Computed values

## Y2TeSe2 (space group Immm)
full matrix elements in PBEsol, on HSE06's bands results
mobility of electrons from a full-matrix-element calculation: 80 cm2/V·s
μ_h from full matrix elements: 90 cm2/V·s

## chalcopyrite LiGaTe2
full matrix elements in PBEsol, on HSE06's bands results
mobility of electrons from a full-matrix-element calculation: 35 cm2/V·s